Simulation summary

Mg5HfPd4 [P4/mmm] by r²SCAN → net magnetization 0.00 Bohr magnetons per atom
TaRhCoZn [F4̄3m] by PBEsol+SOC → net magnetization 0.15 Bohr magnetons per atom